Computed values

PtGaAl (F-43m); r2SCAN; reflectance (λ = 450 nm) 49 %; reflectance (λ = 550 nm) 84 %; reflectance (λ = 633 nm) 88 %; reflectance (λ = 650 nm) 88 %
Au4ZnAl (C2/c); r2SCAN; reflectance (λ = 450 nm) 73 %; reflectance (λ = 550 nm) 74 %; reflectance (λ = 633 nm) 74 %; reflectance (λ = 650 nm) 74 %
TmRu4B4 (I41/acd); r2SCAN; reflectance (λ = 450 nm) 53 %; reflectance (λ = 550 nm) 56 %; reflectance (λ = 633 nm) 56 %; reflectance (λ = 650 nm) 56 %
Y5ZnGa2 (I4/mcm); r2SCAN; reflectance (λ = 450 nm) 34 %; reflectance (λ = 550 nm) 53 %; reflectance (λ = 633 nm) 64 %; reflectance (λ = 650 nm) 65 %
Y2Mg2Cu3 (C2/m); r2SCAN; reflectance (λ = 450 nm) 52 %; reflectance (λ = 550 nm) 55 %; reflectance (λ = 633 nm) 59 %; reflectance (λ = 650 nm) 60 %
BaCu5As3 (Cmcm); r2SCAN; reflectance (λ = 450 nm) 44 %; reflectance (λ = 550 nm) 41 %; reflectance (λ = 633 nm) 36 %; reflectance (λ = 650 nm) 36 %
cubic perovskite CsYbF3 (Pm-3m); r2SCAN; reflectance (λ = 450 nm) 5 %; reflectance (λ = 550 nm) 10 %; reflectance (λ = 633 nm) 11 %; reflectance (λ = 650 nm) 11 %
SrMg3Al (P2_1/m); r2SCAN; reflectance (λ = 450 nm) 72 %; reflectance (λ = 550 nm) 70 %; reflectance (λ = 633 nm) 69 %; reflectance (λ = 650 nm) 68 %
Ba2Al2Sn5 (P4/mmm); r2SCAN; reflectance (λ = 450 nm) 64 %; reflectance (λ = 550 nm) 69 %; reflectance (λ = 633 nm) 72 %; reflectance (λ = 650 nm) 72 %
SrCaGa2 (Cmcm); r2SCAN; reflectance (λ = 450 nm) 40 %; reflectance (λ = 550 nm) 51 %; reflectance (λ = 633 nm) 54 %; reflectance (λ = 650 nm) 54 %
Y2MgNi2 (Immm); r2SCAN; reflectance (λ = 450 nm) 50 %; reflectance (λ = 550 nm) 56 %; reflectance (λ = 633 nm) 56 %; reflectance (λ = 650 nm) 56 %
Ca2Ir2Ge2C (C2/m); r2SCAN; reflectance (λ = 450 nm) 42 %; reflectance (λ = 550 nm) 39 %; reflectance (λ = 633 nm) 41 %; reflectance (λ = 650 nm) 41 %
Mg2Pd4CuSb (R-3m); r2SCAN; reflectance (λ = 450 nm) 41 %; reflectance (λ = 550 nm) 54 %; reflectance (λ = 633 nm) 58 %; reflectance (λ = 650 nm) 59 %
LaPd2Au10 (Fmmm); r2SCAN; reflectance (λ = 450 nm) 52 %; reflectance (λ = 550 nm) 57 %; reflectance (λ = 633 nm) 58 %; reflectance (λ = 650 nm) 59 %
La2MgIr3Al4 (P-4m2); r2SCAN; reflectance (λ = 450 nm) 54 %; reflectance (λ = 550 nm) 49 %; reflectance (λ = 633 nm) 54 %; reflectance (λ = 650 nm) 54 %
SrCa2LaAg4 (R-3m); r2SCAN; reflectance (λ = 450 nm) 50 %; reflectance (λ = 550 nm) 45 %; reflectance (λ = 633 nm) 41 %; reflectance (λ = 650 nm) 38 %
Sc3Sn2 (P4/mbm); r2SCAN; reflectance (λ = 450 nm) 40 %; reflectance (λ = 550 nm) 45 %; reflectance (λ = 633 nm) 48 %; reflectance (λ = 650 nm) 49 %
SrAu4Zn6 (P-6m2); r2SCAN; reflectance (λ = 450 nm) 77 %; reflectance (λ = 550 nm) 80 %; reflectance (λ = 633 nm) 81 %; reflectance (λ = 650 nm) 81 %
HfNb3Ga2C2 (P3m1); r2SCAN; reflectance (λ = 450 nm) 50 %; reflectance (λ = 550 nm) 48 %; reflectance (λ = 633 nm) 48 %; reflectance (λ = 650 nm) 49 %
CaRhGe (P2_1/c); r2SCAN; reflectance (λ = 450 nm) 48 %; reflectance (λ = 550 nm) 44 %; reflectance (λ = 633 nm) 50 %; reflectance (λ = 650 nm) 50 %
Ba2Sr3Al5Sn (P-6m2); r2SCAN; reflectance (λ = 450 nm) 52 %; reflectance (λ = 550 nm) 50 %; reflectance (λ = 633 nm) 55 %; reflectance (λ = 650 nm) 55 %
Ni3Ga2Al2 (R-3m); r2SCAN; reflectance (λ = 450 nm) 40 %; reflectance (λ = 550 nm) 43 %; reflectance (λ = 633 nm) 53 %; reflectance (λ = 650 nm) 57 %
LaMgAuGa2 (Imm2); r2SCAN; reflectance (λ = 450 nm) 56 %; reflectance (λ = 550 nm) 55 %; reflectance (λ = 633 nm) 60 %; reflectance (λ = 650 nm) 60 %
Mg4SnBi (C2/m); r2SCAN; reflectance (λ = 450 nm) 53 %; reflectance (λ = 550 nm) 44 %; reflectance (λ = 633 nm) 41 %; reflectance (λ = 650 nm) 41 %